Calculations on Pb₃GeSi₁₀ [R3m] with MACE-MPA-0 (machine-learned potential) yield a Voigt–Reuss–Hill shear modulus of 15.55 GPa, a VRH-averaged elastic modulus E of 43.08 GPa, a second-order elastic constant C11 of 94.10 GPa, a second-order elastic constant C12 of 41.03 GPa, a second-order elastic constant C13 of 44.20 GPa and a second-order elastic constant C33 of 118.2 GPa.
With DFT (PBEsol), we obtain for NaSrIrH₆ [P3m1] a Voigt–Reuss–Hill shear modulus of 15.75 GPa, a VRH-averaged elastic modulus E of 40.82 GPa, a second-order elastic constant C11 of 95.83 GPa, a second-order elastic constant C12 of 19.52 GPa and a second-order elastic constant C13 of 10.06 GPa.
With PBEsol+D3, we obtain for BaCa3O4 [Pm-3m] a Voigt–Reuss–Hill shear modulus of 64.11 GPa, a VRH-averaged elastic modulus E of 159.6 GPa, a second-order elastic constant C11 of 207.6 GPa, a second-order elastic constant C12 of 52.32 GPa and a second-order elastic constant C44 of 56.40 GPa.
Calculations on Rh₃Zn₂In [P4/mmm] with PET-OMat-S (machine-learned potential) yield a Voigt–Reuss–Hill shear modulus of 69.82 GPa, a VRH-averaged elastic modulus E of 182.6 GPa, a second-order elastic constant C11 of 222.6 GPa, a second-order elastic constant C12 of 123.9 GPa, a second-order elastic constant C13 of 123.9 GPa and a second-order elastic constant C33 of 237.0 GPa.
With rVV10, we obtain for MgGa2Se4 [R-3m] a Voigt–Reuss–Hill shear modulus of 17.60 GPa, a VRH-averaged elastic modulus E of 45.46 GPa, a second-order elastic constant C11 of 78.25 GPa, a second-order elastic constant C12 of 33.11 GPa, a second-order elastic constant C13 of 14.90 GPa and a second-order elastic constant C33 of 55.43 GPa.
Calculations on La3Zn2Si [Cmmm] with PET-OMat-S (machine-learned potential) yield a Voigt–Reuss–Hill shear modulus of 23.28 GPa, a VRH-averaged elastic modulus E of 60.59 GPa, a VRH Poisson's ratio of 0.301, a longitudinal sound velocity v_l (polycrystalline) of 3.674 km/s, an isotropic aggregate V_S of 1.959 km/s and a Debye temperature (elastic) of 219.2 K.
With DFT (PBEsol), we obtain for Ca₃Ag₃As₂Sb [P6̄2m] a Voigt–Reuss–Hill shear modulus of 39.42 GPa, a VRH-averaged elastic modulus E of 98.92 GPa, a second-order elastic constant C11 of 113.4 GPa, a second-order elastic constant C12 of 35.56 GPa, a second-order elastic constant C13 of 47.00 GPa and a second-order elastic constant C33 of 121.1 GPa.
Calculations on CdGa₂PbAs₄ [I4̄2m] with DFT (LDA) yield a Voigt–Reuss–Hill shear modulus of 31.76 GPa, a VRH-averaged elastic modulus E of 81.50 GPa, a second-order elastic constant C11 of 90.52 GPa, a second-order elastic constant C12 of 49.02 GPa, a second-order elastic constant C13 of 48.05 GPa and a second-order elastic constant C33 of 92.04 GPa.
With WC, we obtain for BeZrIrAl [F4̄3m] a Voigt–Reuss–Hill shear modulus of 55.34 GPa, a VRH-averaged elastic modulus E of 150.1 GPa, a second-order elastic constant C11 of 211.4 GPa, a second-order elastic constant C12 of 155.4 GPa and a second-order elastic constant C44 of 87.17 GPa.
With PET-OMat-S (machine-learned potential), we obtain for PbGe3SSe3 [Cm] a Voigt–Reuss–Hill shear modulus of 16.24 GPa, a VRH-averaged elastic modulus E of 41.49 GPa, a VRH Poisson's ratio of 0.278, a longitudinal sound velocity v_l (polycrystalline) of 3.032 km/s, an isotropic aggregate V_S of 1.683 km/s and a Debye temperature (elastic) of 190.5 K.
Calculations on PbSiGe₂ [C2/m] with PET-OMAD-S (machine-learned potential) yield a Voigt–Reuss–Hill shear modulus of 24.25 GPa, a VRH-averaged elastic modulus E of 63.09 GPa, a VRH Poisson's ratio of 0.301, a longitudinal sound velocity v_l (polycrystalline) of 3.740 km/s, an isotropic aggregate V_S of 1.996 km/s and a Debye temperature (elastic) of 224.2 K.
Calculations on HfNbO₄ [Pc] with SevenNet-0 (machine-learned potential) yield a Voigt–Reuss–Hill shear modulus of 73.34 GPa, a VRH-averaged elastic modulus E of 193.9 GPa, a VRH Poisson's ratio of 0.322, a longitudinal sound velocity v_l (polycrystalline) of 5.794 km/s, an isotropic aggregate V_S of 2.969 km/s and a Debye temperature (elastic) of 443.1 K.
Calculations on Ca₂Zn₃La [P4/mmm] with SevenNet-0 (machine-learned potential) yield a Voigt–Reuss–Hill shear modulus of 18.23 GPa, a VRH-averaged elastic modulus E of 47.32 GPa, a second-order elastic constant C11 of 60.76 GPa, a second-order elastic constant C12 of 29.44 GPa, a second-order elastic constant C13 of 27.22 GPa and a second-order elastic constant C33 of 61.46 GPa.
Calculations on BeCd₃TeSe₃ [R3m] with BEEF-vdW yield a Voigt–Reuss–Hill shear modulus of 17.91 GPa, a VRH-averaged elastic modulus E of 47.41 GPa, a highest phonon frequency at q = 0 for the cell used in the calculation of 391.5 cm^-1, a BeCd₃Se₄–BeCd₃Te₄ mixing energy (P4̄3m endmembers as reference) of 11.69 meV/atom, a VRH Poisson's ratio of 0.323 and a longitudinal sound velocity v_l (polycrystalline) of 3.623 km/s.
With DFT (PBEsol), we obtain for NaScAg₂Cl₆ [R3] a Voigt–Reuss–Hill shear modulus of 8.19 GPa, a VRH-averaged elastic modulus E of 22.78 GPa, a second-order elastic constant C11 of 48.07 GPa, a second-order elastic constant C12 of 31.60 GPa and a second-order elastic constant C13 of 28.13 GPa.
With MACE-MPA-0 (machine-learned potential), we obtain for CuGeAsS [R3m] a Voigt–Reuss–Hill shear modulus of 26.17 GPa, a VRH-averaged elastic modulus E of 68.74 GPa, a second-order elastic constant C11 of 100.9 GPa, a second-order elastic constant C12 of 47.92 GPa, a second-order elastic constant C13 of 32.37 GPa and a second-order elastic constant C33 of 125.1 GPa.
Calculations on Sr₂LaTaO₆ [R3̄] (in the unit cell of Ba₂LaTaO₆) with DFT (PBEsol) yield a Voigt–Reuss–Hill shear modulus of 51.64 GPa, a VRH-averaged elastic modulus E of 132.1 GPa, a second-order elastic constant C11 of 186.8 GPa, a second-order elastic constant C12 of 77.21 GPa and a second-order elastic constant C13 of 50.91 GPa.
Calculations on Hf₃Sn [Pm3̄n] (in the unit cell of Nb₃Sn) with PET-MAD-S 1.6 (machine-learned potential) yield a Voigt–Reuss–Hill shear modulus of 63.79 GPa, a VRH-averaged elastic modulus E of 170.3 GPa, a second-order elastic constant C11 of 307.3 GPa, a second-order elastic constant C12 of 103.8 GPa, a second-order elastic constant C44 of 46.23 GPa and a VRH Poisson's ratio of 0.335.
With MACE-MPA-0 (machine-learned potential), we obtain for Hf7TiTa4Fe4 [C2/m] a Voigt–Reuss–Hill shear modulus of 39.55 GPa, a VRH-averaged elastic modulus E of 108.7 GPa, a highest phonon frequency at q = 0 for the cell used in the calculation of 180.9 cm^-1, a Ti₂TaFe–Hf₂TaFe mixing energy (I4/mmm endmembers as reference) of 6.372 meV/atom, a VRH Poisson's ratio of 0.374 and a longitudinal sound velocity v_l (polycrystalline) of 3.841 km/s.
Calculations on CaAg₆Si₂ [P4/mmm] with PET-OMAD-S (machine-learned potential) yield a Voigt–Reuss–Hill shear modulus of 30.55 GPa, a VRH-averaged elastic modulus E of 82.67 GPa, a second-order elastic constant C11 of 127.2 GPa, a second-order elastic constant C12 of 59.75 GPa, a second-order elastic constant C13 of 88.03 GPa and a second-order elastic constant C33 of 125.5 GPa.
With PET-OMat-S (machine-learned potential), we obtain for Ti₈HfVGe₆ [I4̄2m] a Voigt–Reuss–Hill shear modulus of 61.47 GPa, a VRH-averaged elastic modulus E of 159.2 GPa, a highest phonon frequency at q = 0 for the cell used in the calculation of 307.8 cm^-1, a Ti₄VGe₃–Ti₄HfGe₃ mixing energy (I4/mcm endmembers as reference) of -0.915 meV/atom, a VRH Poisson's ratio of 0.295 and a longitudinal sound velocity v_l (polycrystalline) of 5.604 km/s.
Calculations on CsRbK4Cl6 [C2/m] with PET-OMat-S (machine-learned potential) yield a Voigt–Reuss–Hill shear modulus of 8.14 GPa, a VRH-averaged elastic modulus E of 20.64 GPa, a VRH Poisson's ratio of 0.268, a longitudinal sound velocity v_l (polycrystalline) of 3.336 km/s, an isotropic aggregate V_S of 1.877 km/s and a Debye temperature (elastic) of 189.7 K.
Calculations on Pb3ZnSTe3 [Amm2] with DFT (PBEsol) yield a Voigt–Reuss–Hill shear modulus of 17.06 GPa, a VRH-averaged elastic modulus E of 44.21 GPa, a VRH Poisson's ratio of 0.296, a longitudinal sound velocity v_l (polycrystalline) of 2.820 km/s and an isotropic aggregate V_S of 1.518 km/s.
With MACE-MPA-0 (machine-learned potential), we obtain for Zr₂FeNi₉ [P4/mmm] a Voigt–Reuss–Hill shear modulus of 88.81 GPa, a VRH-averaged elastic modulus E of 230.2 GPa, a second-order elastic constant C11 of 286.2 GPa, a second-order elastic constant C12 of 139.2 GPa, a second-order elastic constant C13 of 143.8 GPa and a second-order elastic constant C33 of 265.9 GPa.
With r2SCAN+rVV10, we obtain for CaH₂S₂ [P3̄m1] (in the unit cell of SrH₂S₂) a Voigt–Reuss–Hill shear modulus of 7.95 GPa, a VRH-averaged elastic modulus E of 18.70 GPa, a second-order elastic constant C11 of 31.92 GPa, a second-order elastic constant C12 of 12.20 GPa and a second-order elastic constant C13 of 1.18 GPa.
Calculations on ordered Rb₀.₅K₀.₅Ba₀.₅Sr₀.₅Cl₃ [R3] with DFT (PBEsol) yield a Voigt–Reuss–Hill shear modulus of 6.50 GPa, a VRH-averaged elastic modulus E of 17.58 GPa, a second-order elastic constant C11 of 32.09 GPa, a second-order elastic constant C12 of 19.56 GPa and a second-order elastic constant C13 of 15.55 GPa.
With GFN1-xTB (tight binding), we obtain for ordered InP₀.₄As₀.₆ [I4̄m2] a Voigt–Reuss–Hill shear modulus of 17.50 GPa, a VRH-averaged elastic modulus E of 47.75 GPa, a second-order elastic constant C11 of 86.18 GPa, a second-order elastic constant C12 of 38.68 GPa, a second-order elastic constant C13 of 50.40 GPa and a second-order elastic constant C33 of 75.58 GPa.
Calculations on MgCdZnS₃ [Imm2] with DFT (PBEsol) yield a Voigt–Reuss–Hill shear modulus of 21.48 GPa, a VRH-averaged elastic modulus E of 58.11 GPa, a VRH Poisson's ratio of 0.352, a longitudinal sound velocity v_l (polycrystalline) of 5.020 km/s, an isotropic aggregate V_S of 2.398 km/s and a Debye temperature (elastic) of 286.1 K.
Calculations on TaIr [I4₁/amd] with PET-OMat-S (machine-learned potential) yield a Voigt–Reuss–Hill shear modulus of 92.71 GPa, a VRH-averaged elastic modulus E of 249.2 GPa, a second-order elastic constant C11 of 366.6 GPa, a second-order elastic constant C12 of 267.7 GPa, a second-order elastic constant C13 of 192.5 GPa and a second-order elastic constant C33 of 370.8 GPa.
Calculations on copper(III) oxide (Cu₂O₃) [Fdd2] with DFT (PBEsol) yield a Voigt–Reuss–Hill shear modulus of 48.46 GPa, a VRH-averaged elastic modulus E of 126.8 GPa, a VRH Poisson's ratio of 0.308, a longitudinal sound velocity v_l (polycrystalline) of 5.409 km/s and an isotropic aggregate V_S of 2.850 km/s.
Calculations on K3H2F [Immm] with SevenNet-l3i5 (machine-learned potential) yield a Voigt–Reuss–Hill shear modulus of 13.41 GPa, a VRH-averaged elastic modulus E of 33.32 GPa, a VRH Poisson's ratio of 0.242, a longitudinal sound velocity v_l (polycrystalline) of 4.726 km/s, an isotropic aggregate V_S of 2.757 km/s and a Debye temperature (elastic) of 326.4 K.
With PET-OMat-S (machine-learned potential), we obtain for NiRhAl₄ [P3m1] a Voigt–Reuss–Hill shear modulus of 56.77 GPa, a VRH-averaged elastic modulus E of 146.7 GPa, a second-order elastic constant C11 of 182.5 GPa, a second-order elastic constant C12 of 78.05 GPa, a second-order elastic constant C13 of 74.63 GPa and a second-order elastic constant C33 of 245.0 GPa.